- rhombohedral BaHfAs₂ (R3̄m): r²SCAN unit-cell volume (hexagonal axes) 318.4 Å³, number of formula units Z 3